Simulation summary

Sc2Ba3H6O3 (R-3c) by r²SCAN -> magnetic moment 0.00 μB/formula unit